## Ag9GaAl2 in P4/mmm
DFT (r2SCAN) results
principal EFG component Vzz at the Ga site: 0.65 ×10²¹ V/m²
ηQ(Ga): 0.00
absolute value of the nuclear quadrupole coupling constant of gallium: 2.71 MHz
highest NQR transition frequency for Ga: 1.35 MHz
principal EFG component Vzz at the Al site: 0.09 ×10²¹ V/m²
ηQ(Al): 0.00

## Hg4TeSe2S in I-42m, electrons
r²SCAN + spin-orbit coupling results
remark: The undoped crystal's own electrons and holes change the coefficient by 10 μV/K or more up to 10¹⁸ per cm³ at 300 K, up to 10¹⁹ at 600 K and up to 10¹⁹ at 900 K, and the second set's often at heavier doping and lower temperature too. Those values hang on the gap, and on giving electrons and holes the same relaxation time. r2SCAN usually makes a gap too narrow. HSE06 gives these bands a gap of 0.03 eV
highest power factor normalised by the relaxation time at 300 K: 1.1 ×10¹⁰ W/(m K² s)
highest power factor normalised by the relaxation time at 600 K: 2.8 ×10¹⁰ W/(m K² s)
highest power factor normalised by the relaxation time at 900 K: 5.4 ×10¹⁰ W/(m K² s)